formula & space group & functional & remark & result \\
\hline
Ba1 Hf1 O7 Sn2 & No. 5 & HSE06 & - & cell volume 355.0 Å³; number of formula units Z 2 \\
Ga7 Zn1 & No. 225 & r2SCAN & - & unit cell volume (32 atoms) 555.2 Å³ \\
C2 F4 Lu3 Y1 & No. 8 & r2SCAN & doubtful: two programs disagree under PBEsol & cell volume (Z = 2) 310.4 Å³ \\
Ag1 Ir2 Ti1 & No. 123 & PET-OMat-S (machine-learned potential) & - & unit cell volume 60.79 Å³; number of atoms in the cell 4; volume per atom 15.20 Å³ \\
Ge1 Ir3 Pd1 Si1 & No. 51 & MACE-MPA-0 (machine-learned potential) & - & cell volume V (12 atoms) 174.1 Å³; volume per atom 14.51 Å³ \\
In2 Te3 & No. 70 & PET-OMat-S (machine-learned potential) & - & unit cell volume 2698 Å³; number of atoms in the cell 80; volume per atom 33.73 Å³ \\
Mg3 Na2 Pb2 & No. 72 & r2SCAN & - & volume of the conventional unit cell 723.2 Å³; number of atoms in the cell 28 \\
S1 Te5 Ti3 & No. 156 & r²SCAN+rVV10 & - & cell volume (Z = 1) 235.2 Å³ \\
CsKRb2Mg4P4 & I4mm & PBEsol & - & volume of the conventional unit cell 632.5 Å³; number of formula units Z 2 \\
Hf3Si & Pm-3m & PBE & - & unit cell volume (Z = 1) 78.04 Å³ \\
Au1 Pd3 Sn6 & No. 166 & r2SCAN & - & unit cell volume (hexagonal axes, 30 atoms) 665.9 Å³; volume per atom 22.20 Å³ \\
Ga1 La1 Te2 & No. 11 & HSEsol & - & volume of the conventional unit cell (8 atoms) 228.2 Å³ \\
As2 Cu1 Y1 & No. 129 & PBEsol & - & unit cell volume 145.0 Å³; number of formula units Z 2 \\
F5 Rb1 Ta1 & No. 15 & r²SCAN+rVV10 & - & unit cell volume (Z = 4) 460.0 Å³ \\
Be2 F7 Sc1 & No. 71 & r2SCAN & - & volume of the conventional unit cell (40 atoms) 765.6 Å³ \\
Co1 Ge1 Ni3 Si1 & No. 187 & LDA & - & unit cell volume (6 atoms) 64.04 Å³ \\
rock-salt AlN & - & PBEsol & - & volume of the unit cell (8 atoms) 66.11 Å³ \\
Mo1 Ni2 W1 & No. 25 & LAK & - & volume of the conventional unit cell 53.91 Å³; number of formula units Z 1; volume per atom 13.48 Å³ \\
W4NiGaS8 & F-43m & GFN1-xTB (tight binding) & - & volume of the conventional unit cell 1012 Å³; number of atoms in the cell 56; volume per atom 18.08 Å³ \\
BaFeSi2O6 & I4/m & r²SCAN+U & - & unit cell volume (40 atoms) 572.8 Å³ \\
Ag1 Al1 S2 & No. 84 & HSE06 & - & unit-cell volume 243.8 Å³; number of atoms in the cell 8 \\
MnGeP₂ chalcopyrite & - & AM05 & - & volume of the conventional unit cell (16 atoms) 309.4 Å³; volume per atom 19.34 Å³ \\
Tl2SnF2Cl4 & C2/m & rev-vdW-DF2 & - & cell volume V 447.3 Å³; number of formula units Z 2 \\
BaFe2IrO6(O2) & P-1 & r2SCAN & - & unit-cell volume 153.0 Å³; number of atoms in the cell 12 \\
Bi1 Cl1 Te1 & No. 186 & PBEsol+D3(BJ) & - & unit cell volume 180.3 Å³; number of formula units Z 2 \\
Au2 Sc1 Zn2 & No. 11 & r2SCAN & - & cell volume 167.2 Å³; number of atoms in the cell 10 \\
Cd3Fe(SO4)4 & Pm & PBEsol & - & cell volume V 288.5 Å³; number of atoms in the cell 24 \\
C1 Hf1 N2 W2 & No. 164 & PBEsol & - & unit cell volume 63.00 Å³; number of formula units Z 1 \\
Au4 Sc1 Y3 & No. 123 & r2SCAN & - & unit-cell volume (Z = 1) 176.7 Å³; volume per atom 22.09 Å³ \\
AlB2-type TaB₂ & No. 191 & MACE-MPA-0 (machine-learned potential) & - & unit cell volume (Z = 1) 27.66 Å³ \\
Ga1 Nb1 O4 & No. 216 & r2SCAN & - & cell volume (Z = 4) 599.3 Å³ \\
O9 Pb3 Ru1 Ti1 Zr1 & No. 38 & HSE06 & - & volume of the unit cell 391.8 Å³; number of formula units Z 2 \\